First-principles data

Q: What does DFT (r2SCAN) give for triclinic Na2ZrGe2O7 [P-1]?
A: The distance to the convex hull is 0.0 meV per atom, the cohesive energy E_c is 5.34 eV/atom and the D_calc is 4.06 g cm⁻³.

Q: What does DFT (r2SCAN) give for monoclinic Na2Ca3B5O8(SO4)2(OH)2Cl [C2/c]?
A: The distance to the convex hull is 0.0 meV per atom, the cohesive energy E_c is 5.52 eV/atom and the D_calc is 2.75 g cm⁻³.
Measurements on it find a density of 2.75 g/cm³ (heidornite).

Q: What does r²SCAN+U give for monoclinic RbFeCl3 [C2/c]?
A: The distance to the convex hull is 0.0 meV per atom and the D_calc is 3.13 g cm⁻³.

Q: What does DFT (r2SCAN) give for Ca2TiO4 [P21/c]?
A: The distance to the convex hull is 54 meV per atom, the cohesive energy E_c is 6.22 eV/atom and the D_calc is 3.37 g cm⁻³.

Task: estimate the DFT (r2SCAN) result for rhombohedral HgHfF6 [R-3].
Answer: distance to the convex hull 44 meV per atom, cohesive energy E_c 4.62 eV/atom, D_calc 6.29 g cm⁻³ and energy of formation including the spin-orbit interaction -3.097 eV/atom

Q: What does DFT (r2SCAN) give for AgNp4O12 [P-1]?
A: The distance to the convex hull is 6 meV per atom, the cohesive energy E_c is 5.99 eV/atom, the D_calc is 7.41 g cm⁻³ and the energy of formation including the spin-orbit interaction is -2.838 eV/atom.

Q: What does r²SCAN+rVV10 give for cubic Ag3NbSe4 [P-43m]?
A: The distance to the convex hull is 23 meV per atom, the cohesive energy E_c is 3.82 eV/atom and the D_calc is 5.29 g cm⁻³.

Q: What does r²SCAN+U give for Ca2YMoO6 [P21/c]?
A: The distance to the convex hull is 30 meV per atom and the D_calc is 4.63 g cm⁻³.

Task: estimate the r²SCAN+rVV10 result for LiTl3Pa2Te6 [C2/m].
Answer: distance to the convex hull 5 meV per atom, cohesive energy E_c 3.94 eV/atom, D_calc 7.41 g cm⁻³ and energy of formation including the spin-orbit interaction -0.787 eV/atom

Q: What does r²SCAN+rVV10 give for rhombohedral Tl3Bi3USe8 [R-3m]?
A: The distance to the convex hull is 14 meV per atom, the cohesive energy E_c is 3.52 eV/atom, the D_calc is 7.51 g cm⁻³ and the energy of formation including the spin-orbit interaction is -0.609 eV/atom.

Task: estimate the r²SCAN+U result for Ba3CoScO6 [R-3c].
Answer: distance to the convex hull 0.0 meV per atom and D_calc 6.21 g cm⁻³

Q: What does r²SCAN+rVV10 give for P2Se [C2/m]?
A: The distance to the convex hull is 91 meV per atom, the cohesive energy E_c is 3.23 eV/atom and the D_calc is 3.05 g cm⁻³.

Q: What does r²SCAN+U give for triclinic Sr3Fe2AmO8 [P1]?
A: The distance to the convex hull is 57 meV per atom, the D_calc is 6.43 g cm⁻³ and the energy of formation including the spin-orbit interaction is -2.658 eV/atom.

Q: What does r²SCAN+rVV10 give for CsGdPo2 [R-3m]?
A: The distance to the convex hull is 0.0 meV per atom, the cohesive energy E_c is 3.87 eV/atom, the D_calc is 6.99 g cm⁻³ and the energy of formation including the spin-orbit interaction is -1.282 eV/atom.

Q: What does r²SCAN+U give for monoclinic BaVO3 [Cm]?
A: The distance to the convex hull is 67 meV per atom and the D_calc is 5.88 g cm⁻³.

Q: What does r²SCAN+rVV10 give for Rb2PaI5F [I4mm]?
A: The distance to the convex hull is 68 meV per atom, the cohesive energy E_c is 3.64 eV/atom, the D_calc is 4.52 g cm⁻³ and the energy of formation including the spin-orbit interaction is -1.779 eV/atom.